Simulation summary

Task: estimate the r²SCAN result for ZrBeSi [P63/mmc].
Answer: net moment 0.00 μB/atom

Task: estimate the r2SCAN+D4 result for antiperovskite Li3OBr [Pm-3m].
Answer: net moment 0.00 μB/atom

Q: What does HSEsol give for CsAlTe2 [C2/c]?
A: The net moment is 0.00 μB/atom.

Task: estimate the r²SCAN result for Cs2PbO3 [Cmcm].
Answer: net moment 0.00 μB/atom

Task: estimate the PBE result for TlCaBr3 [Cmcm].
Answer: net moment 0.00 μB/atom

Q: What does HSE06 give for LuNbO4 [I41/amd]?
A: The net moment is 0.00 μB/atom.

Q: What does r2SCAN+D4 give for Al2TeSe [P21/m]?
A: The net moment is 0.00 μB/atom.

Q: What does HSE06 give for Sr2AlOsO6 [Fm-3m]?
A: The net moment is 0.00 μB/atom.

Task: estimate the r²SCAN result for LaPdGe [P4/nmm].
Answer: net moment 0.00 μB/atom

Q: What does HSEsol give for CsCu2Sb [I41/amd]?
A: The net moment is 0.00 μB/atom.

Q: What does r2SCAN+rVV10 give for KAg3HgS3 [P-6c2]?
A: The net moment is 0.00 μB/atom.

Task: estimate the r2SCAN+rVV10 result for Cs3As2Br9 [P-3m1].
Answer: net moment 0.00 μB/atom

Q: What does r²SCAN give for K2Ce(PO4)2 [I41/amd]?
A: The net moment is 0.00 μB/atom.

Task: estimate the r2SCAN+D4 result for Hg7O6Cl2 [C2].
Answer: net moment 0.00 μB/atom

Task: estimate the r²SCAN result for NaHfFeH6 [F-43m].
Answer: net moment 0.00 μB/atom

Q: What does r²SCAN give for Ga2P3H3 [Cc]?
A: The net moment is 0.00 μB/atom.

Task: estimate the r2SCAN+rVV10 result for ThReSi3 [I4mm].
Answer: net moment 0.00 μB/atom

Task: estimate the r²SCAN result for Ba2AgO3(OH) [Cm].
Answer: net moment 0.00 μB/atom

Q: What does r²SCAN give for Ac2CoReO6 [P21/c]?
A: The net moment is 0.00 μB/atom.

Task: estimate the r²SCAN result for Mo2H3 [P-4m2].
Answer: net moment 0.00 μB/atom

Task: estimate the r2SCAN+rVV10 result for SrMg2In2 [I4/mmm].
Answer: net moment 0.00 μB/atom

Q: What does revPBE give for Ti2VMn2Zn3 [Amm2] ((001)-plane biaxial strain: +3%) (remark: doubtful)?
A: The net moment is 0.46 μB/atom.

Task: estimate the PBEsol result for NaYPd2Sb2 [P63/mmc].
Answer: net moment 0.00 μB/atom

Task: estimate the r2SCAN+rVV10 result for Ba2YPaO6 [R-3].
Answer: net moment 0.00 μB/atom

Q: What does r²SCAN give for Li2ZnN2 [P42/nmc]?
A: The net moment is 0.40 μB/atom.

Task: estimate the r2SCANh result for MgCd2(O2)3 [C2/m].
Answer: net moment 0.00 μB/atom

Q: What does r2SCAN+rVV10 give for Mg4As2Te [R-3m]?
A: The net moment is 0.00 μB/atom.

Task: estimate the r²SCAN result for DyPd2Ga3 [P6/mmm] (remark: 4f moments left out).
Answer: net moment 0.00 μB/atom

Q: What does r²SCAN give for filled skutterudite ThRu4P12?
A: The net moment is 0.00 μB/atom.

Task: estimate the r²SCAN result for LuOCl [P4/nmm].
Answer: net moment 0.00 μB/atom

Task: estimate the r2SCAN+U result for MnSnO4 [Cmmm].
Answer: net moment 0.00 μB/atom

Q: What does r2SCAN+rVV10 give for rock-salt ScN [Fm-3m]?
A: The net moment is 0.00 μB/atom.